First-principles data

HSE06 with spin–orbit coupling gives hole-type charge carriers in BeGeP2 (I-42d, No. 122) a maximum power factor divided by relaxation time at 300 K of 14 ×10¹⁰ W/(m K² s), a maximum power factor divided by relaxation time at 600 K of 42 ×10¹⁰ W/(m K² s) and a maximum power factor divided by relaxation time at 900 K of 74 ×10¹⁰ W/(m K² s).

r2SCAN with spin–orbit coupling predicts that negative charge carriers (e⁻) in CdZn3Se4 (P-43m, No. 215) has a maximum power factor divided by relaxation time at 300 K of 1.4 ×10¹⁰ W/(m K² s), a maximum power factor divided by relaxation time at 600 K of 3.7 ×10¹⁰ W/(m K² s) and a maximum power factor divided by relaxation time at 900 K of 6.7 ×10¹⁰ W/(m K² s).

r2SCAN with spin–orbit coupling gives hole-type charge carriers in RbKS (Pnma, No. 62) a maximum power factor divided by relaxation time at 600 K of 9.0 ×10¹⁰ W/(m K² s).

HSE06 with spin–orbit coupling predicts that hole-type charge carriers in LaP5 (P21/m, No. 11) has a maximum power factor divided by relaxation time at 300 K of 6.8 ×10¹⁰ W/(m K² s), a maximum power factor divided by relaxation time at 600 K of 19 ×10¹⁰ W/(m K² s) and a maximum power factor divided by relaxation time at 900 K of 28 ×10¹⁰ W/(m K² s).

HSE06 predicts that negative charge carriers (e⁻) in LiErS2 (R-3m, No. 166) has a maximum power factor divided by relaxation time at 300 K of 11 ×10¹⁰ W/(m K² s), a maximum power factor divided by relaxation time at 600 K of 31 ×10¹⁰ W/(m K² s) and a maximum power factor divided by relaxation time at 900 K of 56 ×10¹⁰ W/(m K² s).

r2SCAN with spin–orbit coupling predicts that negative charge carriers (e⁻) in CdAlSbS (R3m, No. 160) (remark: The undoped crystal's own electrons and holes change the coefficient by 10 μV/K or more up to 10¹⁸ per cm³ at 900 K, and the second set's often at heavier doping and lower temperature too. Those values hang on the gap, and on giving electrons and holes the same relaxation time. r2SCAN usually makes a gap too narrow. HSE06 gives these bands a gap of 0.83 eV) has a maximum power factor divided by relaxation time at 300 K of 1.7 ×10¹⁰ W/(m K² s), a maximum power factor divided by relaxation time at 600 K of 4.7 ×10¹⁰ W/(m K² s) and a maximum power factor divided by relaxation time at 900 K of 8.5 ×10¹⁰ W/(m K² s).

HSE06 with spin–orbit coupling predicts that negative charge carriers (e⁻) in Ag2MgGeS4 (Pmn21, No. 31) has a maximum power factor divided by relaxation time at 300 K of 2.0 ×10¹⁰ W/(m K² s), a maximum power factor divided by relaxation time at 600 K of 5.3 ×10¹⁰ W/(m K² s) and a maximum power factor divided by relaxation time at 900 K of 11 ×10¹⁰ W/(m K² s).

r2SCAN with spin–orbit coupling gives negative charge carriers (e⁻) in LaBiO2Te (I4mm, No. 107) (remark: The undoped crystal's own electrons and holes change the coefficient by 10 μV/K or more up to 10¹⁹ per cm³ at 900 K, and the second set's often at heavier doping and lower temperature too. Those values hang on the gap, and on giving electrons and holes the same relaxation time. r2SCAN usually makes a gap too narrow. HSE06 gives these bands a gap of 1.01 eV) a maximum PF/τ at 300 K with a Seebeck coefficient of at least 100 μV/K in magnitude of 3.3 ×10¹⁰ W/(m K² s).

HSE06 with spin–orbit coupling gives electrons in tetragonal LaVO4 (I41/amd) a maximum power factor divided by relaxation time at 300 K of 4.4 ×10¹⁰ W/(m K² s), a maximum power factor divided by relaxation time at 600 K of 12 ×10¹⁰ W/(m K² s) and a maximum power factor divided by relaxation time at 900 K of 20 ×10¹⁰ W/(m K² s).

r2SCAN with spin–orbit coupling gives negative charge carriers (e⁻) in RhAsP (P21/c, No. 14) (remark: The undoped crystal's own electrons and holes change the coefficient by 10 μV/K or more up to 10¹⁹ per cm³ at 600 K and up to 10²⁰ at 900 K, and the second set's often at heavier doping and lower temperature too. Those values, of which some even have their sign reversed, hang on the gap, and on giving electrons and holes the same relaxation time. r2SCAN usually makes a gap too narrow. HSE06 gives these bands a gap of 0.87 eV) a maximum power factor divided by relaxation time at 300 K of 38 ×10¹⁰ W/(m K² s), a maximum power factor divided by relaxation time at 600 K of 79 ×10¹⁰ W/(m K² s) and a maximum power factor divided by relaxation time at 900 K of 99 ×10¹⁰ W/(m K² s).

r2SCAN with spin–orbit coupling predicts that hole-type charge carriers in Cu2GaBSe4 (I-4, No. 82) has a maximum PF/τ at 300 K with a Seebeck coefficient of at least 100 μV/K in magnitude of 13 ×10¹⁰ W/(m K² s).

r2SCAN with spin–orbit coupling predicts that hole-type charge carriers in antiperovskite Sr3PbO (remark: The undoped crystal's own electrons and holes change the coefficient by 10 μV/K or more up to 10¹⁹ per cm³ at 300 K, up to 10¹⁹ at 600 K and up to 10²⁰ at 900 K, and the second set's often at heavier doping and lower temperature too. Those values hang on the gap, and on giving electrons and holes the same relaxation time. r2SCAN usually makes a gap too narrow. HSE06 gives these bands a gap of 0.02 eV) has a maximum PF/τ at 900 K with a Seebeck coefficient of at least 100 μV/K in magnitude of 15 ×10¹⁰ W/(m K² s).